According to r²SCAN+rVV10 shifted to the HSE06 gap, VTa2S6 (space group Cm) has a static refractive index n(0) of 3.53, an electronic part of the relative permittivity (ε_el) of 12.5, a refractive index at a wavelength of 589 nm of 3.03, a birefringence Δn at long wavelengths of 0.753, a Δn at 589 nm of 0.635 and an optical absorption edge at 1 μm⁻¹ (direct transitions only) of 1.08 eV. At the r²SCAN+rVV10 shifted to the HSE06 gap level, AuFr2Cl5 (space group I4mm) shows a static refractive index n(0) of 1.98, an electronic part of the relative permittivity (ε_el) of 3.91, a refractive index at a wavelength of 589 nm of 3.53, a birefringence Δn at long wavelengths of 0.296, a Δn at 589 nm of 1.096 and an optical absorption edge at 1 μm⁻¹ (direct transitions only) of 2.07 eV. According to r²SCAN+rVV10 shifted to the HSE06 gap, BaTcBr6 (space group C2/m) has a static refractive index n(0) of 2.26, an electronic part of the relative permittivity (ε_el) of 5.13, a refractive index at a wavelength of 589 nm of 2.50, a birefringence Δn at long wavelengths of 0.082, a Δn at 589 nm of 0.068 and an optical absorption edge at 1 μm⁻¹ (direct transitions only) of 2.50 eV. At the r²SCAN+rVV10 shifted to the HSE06 gap level, Ca2RaAs2 (space group P-3m1) shows a static refractive index n(0) of 2.54, an electronic part of the relative permittivity (ε_el) of 6.45, a refractive index at a wavelength of 589 nm of 2.97, a birefringence Δn at long wavelengths of 0.056, a Δn at 589 nm of 0.035 and an optical absorption edge at 1 μm⁻¹ (direct transitions only) of 2.19 eV. At the r²SCAN+rVV10 shifted to the HSE06 gap level, C13H11ClN2O2 (space group P-1) shows a static refractive index n(0) of 1.94, an electronic part of the relative permittivity (ε_el) of 3.77, a refractive index at a wavelength of 589 nm of 2.11, a birefringence Δn at long wavelengths of 0.735, a Δn at 589 nm of 1.001 and an optical absorption edge at 1 μm⁻¹ (direct transitions only) of 2.53 eV. At the r²SCAN shifted to the HSE06 gap + spin-orbit coupling level, Al2InTlCl8 (space group R-3) shows a static refractive index n(0) of 1.80, an electronic part of the relative permittivity (ε_el) of 3.25, a refractive index at a wavelength of 589 nm of 1.84, a birefringence Δn at long wavelengths of 0.013, a Δn at 589 nm of 0.015 and an Abbe coefficient of 28. According to r²SCAN shifted to the HSE06 gap, Na2PaUS6 (space group P21/c) has a static refractive index n(0) of 2.60, an electronic part of the relative permittivity (ε_el) of 6.74, a refractive index at a wavelength of 589 nm of 2.96, a birefringence Δn at long wavelengths of 0.048, a Δn at 589 nm of 0.081 and an optical absorption edge at 1 μm⁻¹ (direct transitions only) of 2.53 eV. At the r²SCAN shifted to the HSE06 gap + spin-orbit coupling level, K2GaNpO6 (space group Fm-3m) shows a static refractive index n(0) of 2.18, an electronic part of the relative permittivity (ε_el) of 4.77, a refractive index at a wavelength of 589 nm of 2.34, an optical absorption edge at 1 μm⁻¹ (direct transitions only) of 2.37 eV, a calculated energy difference ΔE (absorption onset minus band gap) of 0.01 eV and an optical absorption edge at 10 μm⁻¹ (direct transitions only) of 3.43 eV. At the r²SCAN+rVV10 shifted to the HSE06 gap level, ZrK2TeS2 (space group Cmcm) shows a static refractive index n(0) of 2.31, an electronic part of the relative permittivity (ε_el) of 5.36, a refractive index at a wavelength of 589 nm of 2.58, a birefringence Δn at long wavelengths of 0.227, a Δn at 589 nm of 0.333 and an optical absorption edge at 1 μm⁻¹ (direct transitions only) of 2.36 eV. At the r²SCAN+rVV10 shifted to the HSE06 gap level, Al2MgSe4 (space group R-3m) shows a static refractive index n(0) of 2.35, an electronic part of the relative permittivity (ε_el) of 5.51, a refractive index at a wavelength of 589 nm of 2.48, a birefringence Δn at long wavelengths of 0.081, a Δn at 589 nm of 0.079 and an optical absorption edge at 1 μm⁻¹ (direct transitions only) of 3.17 eV.